HSE06 hybrid DFT run on Li2CdGe (space group Fm-3m) finished: calculated band gap = 0.00 eV
r²SCANh run on CsNbS5 (space group P2_1/c) finished: calculated band gap = 2.20 eV
HISS run on TaIrCoAl (space group R3m) finished: calculated band gap = 1.31 eV
DFT-LDA run on TiNb2 (space group P6_3/mmc) finished: calculated band gap = 0.00 eV
r²SCAN+rVV10 run on Rb2KAuO2 (space group Pnnm) finished: calculated band gap = 2.20 eV
r²SCAN+U run on Ni23OsO24 (space group P-3m1) finished: calculated band gap = 0.72 eV
HSE06 hybrid DFT run on IrSe2 (space group Pnma) finished: calculated band gap = 0.00 eV; vs observed: IrSe2 (orthorhombic, Pnma): optical gap 1.0 eV (polycrystal, p-type, approximate value)
HSE06 hybrid DFT run on NbPd (space group P4/nmm) finished: calculated band gap = 0.00 eV
r2SCAN meta-GGA run on Sc3PdCu (space group P4/nmm) finished: calculated band gap = 0.00 eV
HSE06 hybrid DFT run on RbAgCdTe2 (space group I-4m2) finished: calculated band gap = 1.73 eV
HSE06 hybrid DFT run on Y6MnSi2S14 (space group P3) finished: calculated band gap = 2.54 eV
HSE06 hybrid DFT run on Pb3In2Zn2P4 (space group P-3m1), on the lattice of Pb3Ag2Zn2P4 finished: calculated band gap = 0.00 eV